Simulation summary

DFT-r2SCAN gives ordered Sr$_{0.5}$Ca$_{0.5}$Ga$_2$ in No. 71 an EFG V$_{zz}$ (Sr) of -0.56 ×10²¹ V/m², an electric field gradient asymmetry η at the strontium nucleus of 0.25, a magnitude of C$_Q$(Sr) of 4.14 MHz, a highest ν$_{NQR}$(Sr) of 0.686 MHz, an EFG V$_{zz}$ (Ca) of 0.08 ×10²¹ V/m² and an electric field gradient asymmetry η at the calcium nucleus of 0.12. r2SCAN+rVV10 gives ZnSr$_2$O$_2$Br$_2$ in No. 139 an EFG V$_{zz}$ (Sr) of 1.93 ×10²¹ V/m², an electric field gradient asymmetry η at the strontium nucleus of 0.00, a magnitude of C$_Q$(Sr) of 14.2 MHz, a highest ν$_{NQR}$(Sr) of 2.37 MHz, an EFG V$_{zz}$ (Zn) of 14.5 ×10²¹ V/m² and an electric field gradient asymmetry η at the zinc nucleus of 0.00. DFT-r2SCAN gives Sc$_6$Se$_2$S in No. 14 an EFG V$_{zz}$ (Se) of 3.81 ×10²¹ V/m², an electric field gradient asymmetry η at the selenium nucleus of 0.22, an EFG V$_{zz}$ (S) of 1.98 ×10²¹ V/m², an electric field gradient asymmetry η at the sulfur nucleus of 0.54, a magnitude of C$_Q$(S) of 3.32 MHz and a highest ν$_{NQR}$(S) of 1.74 MHz. r2SCAN+rVV10 predicts that Ra$_4$TeI$_5$ in No. 71 has an EFG V$_{zz}$ (Te) of 7.64 ×10²¹ V/m² and an electric field gradient asymmetry η at the tellurium nucleus of 0.74. DFT-r2SCAN gives Pt$_8$Mn$_2$P in No. 123 an EFG V$_{zz}$ (Mn) of 0.06 ×10²¹ V/m², an electric field gradient asymmetry η at the manganese nucleus of 0.00, a magnitude of C$_Q$(Mn) of 0.459 MHz, a highest ν$_{NQR}$(Mn) of 0.138 MHz, an EFG V$_{zz}$ (P) of 1.38 ×10²¹ V/m² and an electric field gradient asymmetry η at the phosphorus nucleus of 0.00. DFT-r2SCAN gives Sr2Cu3Ge5 in Ibam an EFG V$_{zz}$ (Sr) of 2.08 ×10²¹ V/m², an electric field gradient asymmetry η at the strontium nucleus of 0.33, a magnitude of C$_Q$(Sr) of 15.4 MHz and a highest ν$_{NQR}$(Sr) of 2.54 MHz. DFT-r2SCAN predicts that Li$_2$SeO$_4$·H$_2$O in No. 4 has an EFG V$_{zz}$ (Se) of -1.51 ×10²¹ V/m² and an electric field gradient asymmetry η at the selenium nucleus of 0.20. DFT-r2SCAN predicts that Co$_7$W in No. 187 has an EFG V$_{zz}$ (W) of -6.45 ×10²¹ V/m² and an electric field gradient asymmetry η at the tungsten nucleus of 0.00. DFT-r2SCAN predicts that ZnCu$_4$Pd$_4$ in No. 139 has an EFG V$_{zz}$ (Pd) of -1.92 ×10²¹ V/m², an electric field gradient asymmetry η at the palladium nucleus of 0.80, a magnitude of C$_Q$(Pd) of 30.7 MHz, a highest ν$_{NQR}$(Pd) of 8.40 MHz, an EFG V$_{zz}$ (Cu) of 2.20 ×10²¹ V/m² and an electric field gradient asymmetry η at the copper nucleus of 0.50. r2SCAN+rVV10 predicts that RuTlKCl$_6$ in No. 5 has an EFG V$_{zz}$ (K) of -2.25 ×10²¹ V/m², an electric field gradient asymmetry η at the potassium nucleus of 0.50, a magnitude of C$_Q$(K) of 3.28 MHz, a highest ν$_{NQR}$(K) of 1.71 MHz, an EFG V$_{zz}$ (Tl) of -7.23 ×10²¹ V/m² and an electric field gradient asymmetry η at the thallium nucleus of 0.06. DFT-r2SCAN gives Sn$_4$Ir$_4$La$_3$ in No. 217 an EFG V$_{zz}$ (La) of -26.6 ×10²¹ V/m², an electric field gradient asymmetry η at the lanthanum nucleus of 0.00, a magnitude of C$_Q$(La) of 133 MHz, a highest ν$_{NQR}$(La) of 28.4 MHz, an EFG V$_{zz}$ (Sn) of -24.0 ×10²¹ V/m² and an electric field gradient asymmetry η at the tin nucleus of 0.00. r2SCAN+rVV10 predicts that Ge$_3$SeS$_2$ in No. 11 has an EFG V$_{zz}$ (Se) of -4.45 ×10²¹ V/m² and an electric field gradient asymmetry η at the selenium nucleus of 0.59.